Computed values

Compound; Space group; Functional; Cv(50 K) [J/(mol K)]; Cv(100 K) [J/(mol K)]; Cv(200 K) [J/(mol K)]; Cv(298 K) [J/(mol K)]; Cv(600 K) [J/(mol K)]; Cv(1000 K) [J/(mol K)]
cubic Ir2TiMg; Fm-3m, #225; DFT (r2SCAN); 20.0; 51.2; 80.4; 90.0; 97.2; 98.8